Simulation summary

Within PET-OMat-S (machine-learned potential), Al3CuRu in I4mm is found to have a shear modulus (VRH average) of 68.80 GPa, a VRH-averaged elastic modulus E of 177.6 GPa, a Poisson's ratio (Voigt–Reuss–Hill average) of 0.291, a polycrystalline longitudinal sound velocity of 6.295 km/s, a transverse sound velocity vt of the polycrystalline aggregate of 3.418 km/s and a ΘD (elastic) of 472.8 K.
Within r2SCAN, Ga6InCa in Pmm2 is found to have an elastic tensor component C44 of 11.7 GPa, an elastic tensor component C55 of 30.2 GPa and an elastic tensor component C66 of 10.3 GPa.
TaBO4 in I41/amd (temperature: 300) was studied in Boltzmann equation in r²SCAN, where its mean κ_lat at room temperature obtained by solving the phonon Boltzmann equation with r2SCAN force constants equals 45.94 W m-1 K-1, its lowest directional κL at room temperature (r2SCAN, phonon BTE) equals 43.02 W m-1 K-1, its ratio of largest to smallest principal lattice thermal conductivity at room temperature from the phonon Boltzmann equation at the r²SCAN level equals 1.20, its r2SCAN Boltzmann-equation mean phonon linewidth relative to frequency at room temperature equals 0.60 % and its relative coherence contribution to the lattice thermal conductivity at room temperature (BTE, r2SCAN) equals 1.00 %.
Al3PtCa3Ge2 in P-62m was studied in r2SCAN, where its wavelength at the reflectance minimum equals 450 nm and its reflectivity at the dip equals 43 %.
Fluorine incorporated on the oxygen sublattice in Mg2Te2O7 in Cm (4b position, fractional coordinates 0.39, 0.19, 0.68) was studied in HSE06, where its (1+/1-) thermodynamic transition level above the valence band edge equals 2.35 eV and its (1+/1-) thermodynamic transition level below the conduction band edge equals 2.14 eV.
Li2AcPO in Cmcm was studied in r²SCAN shifted to the HSE06 gap, where its calculated excess of the optical onset over the energy gap equals 0.47 eV, its absorption threshold for vertical transitions at α = 10 μm⁻¹ equals 3.04 eV, its direct absorption coefficient at 589 nm equals 2.6 per μm and its theoretical maximum power conversion efficiency of a 0.5 μm thick solar cell from direct absorption equals 18.7 %.
Within r2SCAN, PdTi3O in I4/mcm is found to have a shear modulus of elasticity of 57.3 GPa and a Young modulus of 155 GPa.
Ag2SiP2 in I-42d was studied in r²SCAN with spin–orbit coupling (remark: The undoped crystal's own electrons and holes change the coefficient by 10 μV/K or more up to 10¹⁸ per cm³ at 600 K and up to 10¹⁹ at 900 K, and the second set's often at heavier doping and lower temperature too. Those values, of which some even have their sign reversed, hang on the gap, and on giving electrons and holes the same relaxation time. r2SCAN usually makes a gap too narrow. HSE06 gives these bands a gap of 0.62 eV), where its intrinsic thermopower at room temperature with a scattering rate proportional to the density of states equals -27 μV/K, its intrinsic thermopower at 600 K with a scattering rate proportional to the density of states equals -84 μV/K and its intrinsic thermopower at 900 K with a scattering rate proportional to the density of states equals -114 μV/K.
Ga2AlBAs4 in R3m was studied in rMS-RPBEl, where its cell volume per atom equals 21.0 Å3/atom.
Fm-3m KF(100) on F-43m GaP(110) was studied in r²SCAN+rVV10, where its ideal work of separation (W_sep) equals 0.378 J m⁻², its minimum distance across the interface d_min equals 1.95 Å and its interface dipole barrier equals -3.08 eV.
Within r2SCAN, Ru2SbTe3 in Pm is found to have a cell volume per atom of 22.9 Å3/atom.
VAlO3 in Pnma was studied in r²SCAN+U (remark: without LO-TO splitting), where its highest phonon wavenumber at q = 0 (without LO–TO splitting) equals 761 cm^-1.